Simulation summary

Task: estimate the r2SCAN+rVV10 with HSE06 band edges result for Re on Mo's site in W2MoSe6 (P-6m2).
Answer: ZPL energy for hole capture by the 0 charge state 0.98 eV, lattice reorganization energy λ (h⁺ capture, initial q = 0) 0.21 eV, mean phonon energy ħω for hole capture at q = 0 19 meV, lower bound on the Huang–Rhys factor S for hole capture in charge state 0 10.9, classical activation energy for non-radiative capture of a hole by the defect with charge 0 0.74 eV and emission maximum assuming radiative hole capture by a center of charge 0 0.78 eV

Q: What does r2SCAN give for Ca5Cu2Ag (I4/mcm)?
A: The shear elastic modulus is 14.8 GPa, the elastic modulus is 38.6 GPa, the Poisson ratio (ν) is 0.30, the crystal density is 3.26 g/cm³, the bulk modulus of elasticity is 32.6 GPa and the elastic anisotropy (universal index) is 0.20.